{"formula": "scandium zirconium oxide Sc2ZrO5", "sg": "P-1", "xc": "DFT (r2SCAN)", "unit cell volume (32 atoms) [Å³]": 374.7}
{"formula": "Ag-Ru compound Ag2Ru5", "sg": "I4/mmm", "xc": "N12", "cell volume [Å³]": 202.3, "number of atoms in the cell": 14, "volume per atom [Å³]": 14.45}
{"formula": "Tl2Cu2ZrTiTe6", "sg": "C2/m", "xc": "DFT (r2SCAN)", "volume of the conventional unit cell (24 atoms) [Å³]": 673.0}
{"formula": "RbTlO2", "sg": "R3m", "xc": "DFT-PBEsol", "unit-cell volume (hexagonal axes) [Å³]": 201.0, "number of atoms in the cell": 12, "volume per atom [Å³]": 16.75}
{"formula": "PtNiCu2", "sg": "C2/m", "xc": "EAM (force field)", "cell volume V [Å³]": 93.69, "number of formula units Z": 2}
{"formula": "potassium lithium niobium oxide KLiNb2O6", "sg": "R3", "xc": "mBEEF", "remark": "doubtful", "volume of the unit cell (hexagonal axes) [Å³]": 387.9, "number of formula units Z": 3}
{"formula": "AgW2SbO8", "sg": "C2/m", "xc": "r2SCAN+rVV10", "unit cell volume [Å³]": 635.0, "number of formula units Z": 4, "volume per atom [Å³]": 13.23}
{"formula": "indium aluminum nitride In3AlN4", "sg": "P3m1", "xc": "DFT-PBE", "unit cell volume (8 atoms) [Å³]": 117.5, "volume per atom [Å³]": 14.68}
{"formula": "lithium silver gallium telluride LiAgGa2Te4", "sg": "I-4", "xc": "PET-OMat-S (machine-learned potential)", "cell volume [Å³]": 498.7, "number of formula units Z": 2, "volume per atom [Å³]": 31.17}
{"formula": "strontium magnesium protactinium sulfide Sr2MgPaS5", "sg": "Cmc2_1", "xc": "DFT (r2SCAN)", "volume of the conventional unit cell (36 atoms) [Å³]": 893.5}
{"formula": "KNaCs2Se2", "sg": "P4mm", "xc": "DFT (LDA)", "conventional cell volume (6 atoms) [Å³]": 213.2}
{"formula": "Ag6Au2Te3S", "sg": "C2", "xc": "r2SCAN+rVV10", "unit-cell volume [Å³]": 1062, "number of formula units Z": 4}
{"formula": "WO2Cl2", "sg": "Pmc2_1", "xc": "rVV10", "unit cell volume [Å³]": 239.7, "number of formula units Z": 2}
{"formula": "clinoenstatite (MgSiO3)", "sg": "P2_1/c", "xc": "rigid-ion Morse (force field)", "cell volume V (Z = 8) [Å³]": 429.6}
{"formula": "TiSnO4", "sg": "P2/c", "xc": "DFT (r2SCAN)", "unit cell volume (Z = 2) [Å³]": 132.2, "volume per atom [Å³]": 11.02}
{"formula": "BAl5P6", "sg": "Cm", "xc": "GFN1-xTB (tight binding)", "conventional cell volume [Å³]": 476.5, "number of formula units Z": 2}
{"formula": "plutonium platinum silicide PuPt2Si2", "sg": "P4/nmm", "xc": "DFT (r2SCAN)", "unit-cell volume [Å³]": 174.9, "number of atoms in the cell": 10}
{"formula": "In2Ga3P4Sb", "sg": "Cm", "xc": "DFT (r2SCAN)", "unit cell volume [Å³]": 477.4, "number of atoms in the cell": 20, "volume per atom [Å³]": 23.87}
{"formula": "rutile VO2", "sg": "P42/mnm", "xc": "SevenNet-0 (machine-learned potential)", "unit cell volume [Å³]": 62.33, "number of atoms in the cell": 6}
{"formula": "magnesium copper zinc oxide MgCu2Zn3O6", "sg": "R3", "xc": "SevenNet-l3i5 (machine-learned potential)", "cell volume V (hexagonal axes) [Å³]": 439.3, "number of atoms in the cell": 36}
{"formula": "Co3Al2Si3O12 garnet", "xc": "r2SCAN+U", "unit cell volume [Å³]": 1504, "number of formula units Z": 8}
{"formula": "Ni-Fe compound NiFe", "sg": "Pm-3m", "xc": "DFT (r2SCAN)", "unit cell volume [Å³]": 23.11, "number of formula units Z": 1}
{"formula": "NiCu2", "sg": "Fm-3m", "xc": "DFT (LDA)", "volume of the conventional unit cell [Å³]": 150.3, "number of atoms in the cell": 12, "volume per atom [Å³]": 12.52}
{"formula": "magnesium nickel oxide Mg3NiO4", "sg": "Pm-3m", "xc": "r2SCAN+U", "cell volume V (8 atoms) [Å³]": 74.16}